Calculations on Zr2WAg [P4/mmm] with N12 yield a conventional cell volume (4 atoms) of 77.24 Å³ and a volume per atom of 19.31 Å³.

With r²SCAN+D3(BJ), we obtain for triclinic C6H12Te2 [P-1, #2] a volume of the conventional unit cell of 452.6 Å³, a number of atoms in the cell of 40 and a volume per atom of 11.32 Å³.

Calculations on orthorhombic IrB [Immm, #71] with PBEsol yield a cell volume V (8 atoms) of 87.45 Å³.

With r2SCAN, we obtain for orthorhombic V5Pb [Cmmm, #65] a unit cell volume (Z = 2) of 178.1 Å³.

With r2SCAN, we obtain for tetragonal Ti5CN4 [I4/m, #87] a volume of the conventional unit cell of 192.0 Å³ and a number of atoms in the cell of 20.

Calculations on rhombohedral ScGaO3 [R-3, #148] with PBEsol yield a volume of the conventional unit cell (hexagonal axes) of 317.9 Å³, a number of atoms in the cell of 30 and a volume per atom of 10.60 Å³.

Calculations on RuGe3O8 [Immm] with SevenNet-l3i5 (machine-learned potential) yield a unit cell volume of 241.9 Å³, a number of atoms in the cell of 24 and a volume per atom of 10.08 Å³.

Calculations on monoclinic Ca3Y2Sb4 [P2_1, #4] with r2SCAN yield a unit cell volume of 540.7 Å³ and a number of formula units Z of 2.

Calculations on rhombohedral Na3SI [R3m, #160] with PET-OMat-S (machine-learned potential) yield a cell volume V (hexagonal axes, 15 atoms) of 453.1 Å³ and a volume per atom of 30.21 Å³.

With r²SCAN+U, we obtain for monoclinic NaUTiO5 [C2/c, #15] a unit-cell volume of 514.9 Å³, a number of atoms in the cell of 32 and a volume per atom of 16.09 Å³.

Calculations on rhombohedral Ca3Au5P4 [R-3m, #166] with r²SCAN+rVV10 yield a volume of the unit cell (hexagonal axes) of 752.8 Å³, a number of formula units Z of 3 and a volume per atom of 20.91 Å³.

Calculations on Fe5Al3B2 [P4/mbm] with r2SCAN yield a cell volume V (20 atoms) of 214.4 Å³.

With r²SCAN+rVV10, we obtain for tetragonal CdGaSbS4 [I-4, #82] a unit cell volume of 327.6 Å³ and a number of formula units Z of 2.

With revPBE0, we obtain for tetragonal Tl2NaInF6 [I4/m, #87] a unit cell volume of 353.1 Å³ and a number of formula units Z of 2.

With r2SCAN, we obtain for tetragonal Ba(OH)Br·2H2O [P4/nmm, #129] a cell volume V (Z = 2) of 248.6 Å³.

Calculations on monoclinic In3Al2Sb3As2 [Cm, #8] with PET-OMat-S (machine-learned potential) yield a unit cell volume of 616.2 Å³ and a number of formula units Z of 2.